First-principles data

| crystal | space group | system | method | result |
|---|---|---|---|---|
| vanadium(II) oxide (100) surface (VO) | P4/nmm, No. 129 | 7.0 Å film | PBEsol+DMFT | linear specific heat coefficient γ 7.068 mJ/(mol K²) |
| magnesium orthotellurate (Mg3TeO6) | R3, No. 146 | - | DFT-r2SCAN | vibrational contribution to the entropy at 50 K 4 J/(mol K); vibrational contribution to the entropy at 100 K 23 J/(mol K); vibrational contribution to the entropy at 200 K 85 J/(mol K); vibrational contribution to the entropy at 298 K 147 J/(mol K); vibrational contribution to the entropy at 600 K 292 J/(mol K); vibrational contribution to the entropy at 1000 K 412 J/(mol K) |
| ZrTiCSe | P-6m2, No. 187 | - | DFT-r2SCAN | energy above the ground-state hull 29 meV per atom; atomization energy per atom 6.40 eV per atom; DOS at EF 0.23 per eV per atom; unrenormalized Sommerfeld coefficient γ0 2.16 mJ/(mol K²); density ρ 6.38 g cm⁻³ |
| Mn2ZnN | Cmcm | - | r2SCAN, harmonic | upper-to-lower edge frequency ratio of the lowest phonon band gap (r2SCAN, 1 if no gap) 1.11; E_ZPE (r2SCAN) 49.5 meV per atom; DFT (r2SCAN) vibrational entropy at T = 298 K 99.2 J/(mol K); harmonic ρc_v(298 K) from r2SCAN 2.999 MJ/(m³·K) |
| Ta4Ir5Zn | P4/mmm | - | DFT-r2SCAN | energy above the ground-state hull 54 meV per atom; atomization energy per atom 7.48 eV per atom; DOS at EF 0.73 per eV per atom; unrenormalized Sommerfeld coefficient γ0 17.1 mJ/(mol K²); density ρ 18.85 g cm⁻³; E_form (SOC) -0.593 eV per atom |
| Ca2Pd6BiSb | C2/m, No. 12 | - | DFT-r2SCAN | energy above the ground-state hull 88 meV per atom; atomization energy per atom 3.92 eV per atom; DOS at EF 0.27 per eV per atom; unrenormalized Sommerfeld coefficient γ0 6.4 mJ/(mol K²); density ρ 8.65 g cm⁻³; E_form (SOC) -0.548 eV per atom |
| HfTiW2Si4 | Pmmm, No. 47 | - | PBEsol+DMFT | linear specific heat coefficient γ 10.808 mJ/(mol K²) |
| SrNiTeO6 | P312, No. 149 | - | r2SCAN+U | vibrational contribution to the entropy at 50 K 10.8 J/(mol K); vibrational contribution to the entropy at 100 K 39.6 J/(mol K); vibrational contribution to the entropy at 200 K 101.7 J/(mol K); vibrational contribution to the entropy at 298 K 158.4 J/(mol K); vibrational contribution to the entropy at 600 K 288.9 J/(mol K); vibrational contribution to the entropy at 1000 K 396.9 J/(mol K) |